r2SCAN gives Cu2ZrO4 [R-3m] a unit-cell volume (hexagonal axes) of 263.8 Å³ and a number of atoms in the cell of 21.
HSE06 predicts that PbBiO2I (lead bismuth oxyiodide) [Cmcm] has a unit-cell volume of 456.6 Å³, a number of formula units Z of 4 and a volume per atom of 22.83 Å³.
r2SCAN gives SrIr4Ge6 [I-42m] a unit-cell volume (Z = 2) of 398.6 Å³.
r2SCAN predicts that Hg3Zn3S2Se4 [P3m1] has a unit-cell volume of 299.4 Å³ and a number of formula units Z of 1.
PET-OMat-S (machine-learned potential) gives ordered In0.25Ga0.5Al0.25Sb [Pmm2] a unit-cell volume (8 atoms) of 253.0 Å³ and a volume per atom of 31.62 Å³.
r2SCAN+D3(BJ) predicts that C9H4Cl3IO [P-1] has a unit-cell volume (36 atoms) of 540.0 Å³.
PBEsol gives RbTl2Bi [Fm-3m] a unit-cell volume (Z = 4) of 532.1 Å³.
PBE gives Nd2FeHgGe2 [Pnma] a unit-cell volume of 528.0 Å³ and a number of formula units Z of 4.
HSE06 gives ordered Mg0.5Zn0.5S [Pna2_1] a unit-cell volume of 341.6 Å³ and a number of atoms in the cell of 16.
r2SCAN predicts that ZrTi5AlAs2 [Amm2] has a unit-cell volume of 308.7 Å³ and a number of atoms in the cell of 18.
PBE gives AlTaO4 (aluminum orthotantalate) [I4_1md] a unit-cell volume (24 atoms) of 254.2 Å³.
rVV10 predicts that NbPt3S4Se4 [P2/m] has a unit-cell volume (12 atoms) of 254.1 Å³.
r2SCAN+D4 gives CuPt2Te6 [P-31m] a unit-cell volume (9 atoms) of 220.3 Å³.
r2SCAN predicts that Tl2CdSnS4 [P4/nbm] has a unit-cell volume of 419.7 Å³ and a number of atoms in the cell of 16.
vdW-DF-C09 gives Cs2MgI3Br [Immm] a unit-cell volume (14 atoms) of 583.2 Å³ and a volume per atom of 41.66 Å³.
SevenNet-0 (machine-learned potential) predicts that Hf3TiO8 [P-4m2] has a unit-cell volume of 131.8 Å³, a number of formula units Z of 1 and a volume per atom of 10.98 Å³.